At the r²SCAN+rVV10 level, ErAgTe2 (space group P-421m) shows a volume of the unit cell of 228.4 Å³ and a number of atoms in the cell of 8.

At the DFT (PBE) level, KNb$_{4}$O$_{6}$ (space group P4/mmm, tetragonal) shows a volume of the unit cell of 144.4 Å³ and a number of atoms in the cell of 11.

At the hybrid DFT (HSE06) level, NbMoCr$_{3}$C$_{2}$ (space group Cm, monoclinic) shows a volume of the unit cell (Z = 2) of 147.0 Å³ and a volume per atom of 10.50 Å³.

According to DFT (r2SCAN), CaMgZn2Ga (space group I-4m2) has a volume of the unit cell of 202.3 Å³ and a number of formula units Z of 2.

At the DFT (PBEsol) level, RbAuCl4 (space group P21/c) shows a volume of the unit cell (Z = 4) of 719.5 Å³.

At the DFT (r2SCAN) level, SrTl2P2 (space group P63/mmc) shows a volume of the unit cell (10 atoms) of 279.1 Å³.

At the SevenNet-0 (machine-learned potential) level, CsAuF$_{4}$ (cesium tetrafluoroaurate) (space group Immm, orthorhombic) shows a volume of the unit cell (24 atoms) of 497.2 Å³ and a volume per atom of 20.72 Å³.

At the r²SCAN+rVV10 level, CdIn5S8 (space group F-43m) shows a volume of the unit cell of 1307 Å³ and a number of atoms in the cell of 56.

According to DFT (r2SCAN), In$_{6}$AsP$_{2}$Sb$_{3}$ (space group C2/m, monoclinic) has a volume of the unit cell (24 atoms) of 594.1 Å³.

According to hybrid DFT (HSE06), Pb2Ca2Sb2Se (space group I4/mmm) has a volume of the unit cell (Z = 2) of 475.3 Å³.

At the PET-OMat-S (machine-learned potential) level, HfSi5CGe5 (space group P3m1) shows a volume of the unit cell of 246.5 Å³, a number of atoms in the cell of 12 and a volume per atom of 20.54 Å³.

At the DFT-LDA level, Sn$_{3}$HgSeTe$_{3}$ (space group Amm2, orthorhombic) (remark: doubtful: it relaxed to a cell whose proportions differ from the given one's by over 8%) shows a volume of the unit cell (Z = 2) of 458.5 Å³ and a volume per atom of 28.66 Å³.

According to PET-OMAD-S (machine-learned potential), MgZnSSe (space group P-4m2, tetragonal) has a volume of the unit cell of 179.8 Å³ and a number of formula units Z of 2.

According to rev-vdW-DF2, HfSi$_{2}$C$_{3}$ (space group P3m1, trigonal) has a volume of the unit cell (6 atoms) of 69.50 Å³ and a volume per atom of 11.58 Å³.

According to DFT (PBEsol), CoCu$_{3}$In$_{4}$ (space group P4/mmm, tetragonal) has a volume of the unit cell of 128.1 Å³ and a number of atoms in the cell of 8.

At the SevenNet-l3i5 (machine-learned potential) level, SrCl$_{2}$ (strontium chloride) (space group I4$_{1}$/amd, tetragonal) shows a volume of the unit cell (Z = 4) of 454.7 Å³ and a volume per atom of 37.89 Å³.

According to DFT (r2SCAN), Cu5InF8 (space group R-3m) has a volume of the unit cell (hexagonal axes) of 548.3 Å³, a number of formula units Z of 3 and a volume per atom of 13.05 Å³.

At the hybrid DFT (HSE06) level, LiCdTiNbO$_{6}$ (space group Pc, monoclinic) shows a volume of the unit cell of 220.4 Å³ and a number of formula units Z of 2.

At the DFT (PBE) level, NbAl2Ga (space group I-4m2) shows a volume of the unit cell of 127.1 Å³ and a number of atoms in the cell of 8.

At the hybrid DFT (HSE06) level, CaZn$_{2}$O$_{3}$ (space group R3m, rhombohedral) shows a volume of the unit cell (hexagonal axes, Z = 3) of 231.3 Å³ and a volume per atom of 12.85 Å³.

According to r²SCAN+D3(BJ), HfZrS$_{4}$ (space group P-3m1, trigonal) has a volume of the unit cell of 134.6 Å³ and a number of formula units Z of 1.

At the PET-OMat-S (machine-learned potential) level, CaNiAsN (space group P4/nmm, tetragonal) shows a volume of the unit cell (Z = 2) of 121.5 Å³ and a volume per atom of 15.18 Å³.

According to DFT (PBE), SnGe$_{4}$O$_{5}$ (space group I4/mmm, tetragonal) has a volume of the unit cell of 363.7 Å³ and a number of formula units Z of 2.

At the DFT (PBEsol) level, Pb2CdSnTe4 (space group Cmme) (remark: doubtful: it relaxed to a cell whose proportions differ from the given one's by over 8%) shows a volume of the unit cell (Z = 4) of 998.4 Å³ and a volume per atom of 31.20 Å³.

According to DFT (PBEsol), Nb$_{2}$Fe$_{3}$Ni$_{4}$ (space group C2/m, monoclinic) has a volume of the unit cell (Z = 2) of 214.9 Å³.

According to DFT (r2SCAN), Mg$_{3}$Se$_{2}$Te (space group Imm2, orthorhombic) has a volume of the unit cell of 343.1 Å³, a number of atoms in the cell of 12 and a volume per atom of 28.59 Å³.

According to DFT (PBEsol), Al$_{2}$PAs (space group P-4m2, tetragonal) has a volume of the unit cell of 173.3 Å³ and a number of formula units Z of 2.

According to HSE06+D3, Cu2HgSnSeS3 (space group Cm) has a volume of the unit cell (16 atoms) of 342.2 Å³.

At the hybrid DFT (HSE06) level, SrMgRh$_{2}$Ge$_{2}$ (space group P-3m1, trigonal) shows a volume of the unit cell (6 atoms) of 116.4 Å³.

According to LDA+U, Sr$_{2}$MnZnO$_{2}$S$_{2}$ (space group P3m1, trigonal) has a volume of the unit cell of 149.5 Å³ and a number of atoms in the cell of 8.

According to PET-OMat-S (machine-learned potential), SnGeS$_{4}$ (space group P-42c, tetragonal) has a volume of the unit cell of 319.3 Å³ and a number of formula units Z of 2.

According to MACE-MPA-0 (machine-learned potential), WCu$_{2}$Al (space group P4mm, tetragonal) has a volume of the unit cell of 53.54 Å³, a number of atoms in the cell of 4 and a volume per atom of 13.39 Å³.